{"compound": "intermetallic Nb₃Mn₈In", "space_group": "Cm", "method": "DFT (r2SCAN)", "bulk modulus B [GPa]": 88}